First-principles data

Compound  Symmetry  System  Functional  Remark  Result
α-Bi₂O₂(SeO₃)  Aem2, no. 39  vacancy on the bismuth sublattice, Wyckoff 4c, x = 0.38, y = 0.25, z = 0.47  r²SCAN+rVV10 with HSE06 band edges  further charges may be stable  donor level (+1/0) above E_v 0.72 eV; donor level (+1/0) below E_c 3.33 eV; transition level (0/-3) above E_v 1.25 eV; transition level (0/-3) below E_c 2.81 eV
Ba1 P3 Pt2  P2₁/c, no. 14  hydrogen in an interstitial position  r²SCAN with HSE06 band edges  -  donor level (+1/0) above E_v 0.46 eV; donor level (+1/0) below E_c 0.01 eV
Ga3 In1 O6  Cm, no. 8  substitutional magnesium impurity at the gallium site, site 2a: 0.49 0 0.52  HSE06  The perfect crystal gains by a distortion that a defect or a carrier set off in another calculation, so it is probably unstable at 0 K, and these numbers are for the undistorted form  acceptor level (0/-1) above E_v 1.29 eV; acceptor level (0/-1) below E_c 2.06 eV
2H-moly disulfide  -  pair made of a substitutional tungsten impurity at the molybdenum site and a vacancy on the molybdenum sublattice  r2SCAN  -  acceptor level (0/-1) above E_v 0.04 eV; double acceptor level (-1/-2) above E_v 0.52 eV
Bi2MgS4  C2/m  S vacancy, site 4i at 0.17 0 0.68  HSE06  further charges may be stable  transition level (+2/0) above E_v 1.34 eV; transition level (+2/0) below E_c 0.99 eV
RbSmMo2O8  Pbcn  Mg on Sm's site  DD-RSH-CAM  4f levels left out  donor level (+1/0) above E_v 1.72 eV; donor level (+1/0) below E_c 5.38 eV; acceptor level (0/-1) above E_v 2.84 eV; acceptor level (0/-1) below E_c 4.27 eV
glassy Si₄₀N₄₀O₂₀  -  substitutional palladium impurity at the silicon site, avg. over sites  r2SCAN  the same calculation in HSE06 failed its lab check in oxides; a learned potential made the glass  acceptor level (0/-1) above E_v 0.66 eV; double acceptor level (-1/-2) above E_v 1.61 eV
As1 Cd1 P1 Si1  Cc, no. 9  hydrogen in an interstitial position  HSE06  -  transition level (+1/-1) above E_v 1.17 eV; transition level (+1/-1) below E_c 0.65 eV